Simulation summary

| compound | space group | theory | result |
|---|---|---|---|
| Ba3Sc2O5Br2 | I4/mmm | r2SCAN+rVV10 | energy separation between the two highest valence bands 0.00 eV |
| ZnNiPdO4 | Imma | r2SCAN+U | electric field gradient Vzz at Zn -3.80 ×10²¹ V/m²; (Vxx − Vyy)/Vzz at the Zn site 0.61; magnitude of CQ(Zn) 11.2 MHz; highest pure quadrupole resonance frequency of zinc 3.16 MHz; electric field gradient Vzz at Ni 5.75 ×10²¹ V/m²; (Vxx − Vyy)/Vzz at the Ni site 0.11 |
| YMg2AgAu4 | R-3m | DFT-r2SCAN | interband imaginary permittivity ε″ at 0.5 eV 98; interband imaginary permittivity ε″ at 0.75 eV 60; interband imaginary permittivity ε″ at 1 eV 33; interband imaginary permittivity ε″ at 1.25 eV 23; interband imaginary permittivity ε″ at 1.5 eV 24; interband imaginary permittivity ε″ at 2 eV 12 |
| Y2RhAu3Al4 | P-4m2 | DFT-r2SCAN | shear modulus G 38.2 GPa; Young's modulus 103 GPa; ν 0.35; ρ 8.61 g/cm³; bulk modulus −V(∂P/∂V) 114 GPa; universal anisotropy factor AU 0.62 |